Simulation summary

PBEsol run on Li2CsSb (Pmmn, No. 59) (remark: doubtful) finished: reciprocal of the direction-averaged inverse hole effective mass = 0.357 m_e
MACE-MPA-0 (machine-learned potential) run on FeWTa2 (P4/mmm, No. 123) finished: bulk elastic modulus = 282 GPa
r2SCAN run on La3Ni3Zn (Cmcm), dilute In solute (remark: it replaces Zn; with a chemical potential of -0.55 eV for the replaced atom) finished: enthalpy of solution from the pure element = -0.84 eV
r²SCAN+SOC run on Pd3Rb2S4 (Fmmm, No. 69) (remark: The undoped crystal's own electrons and holes change the coefficient by 10 μV/K or more up to 10¹⁸ per cm³ at 900 K, and the second set's often at heavier doping and lower temperature too. Those values hang on the gap, and on giving electrons and holes the same relaxation time. r2SCAN usually makes a gap too narrow. HSE06 gives these bands a gap of 2.20 eV) finished: intrinsic a-axis thermopower at 900 K = -558 uV/K, undoped b-axis Seebeck coefficient at 900 K = -701 uV/K, undoped thermopower at 900 K with ∇T along c = -643 uV/K
PBEsol run on indium vanadate(001) (I41/a, No. 88) finished: valence band maximum below the vacuum level = 7.80 eV
HSE06 run on ThAg2Ba2Se5 (C2/m, No. 12) finished: calculated E_gap = 1.70 eV
r²SCAN+rVV10 with HSE06 band edges run on F-43m CdS(100) on P212121 As2O5(100) finished: valence band lineup (CdS measured from As2O5) = 1.54 eV, conduction band lineup (CdS measured from As2O5) = -0.135 eV
r2SCAN run on CaIn2 (Fd-3m) finished: formation energy per atom = -0.47 eV per atom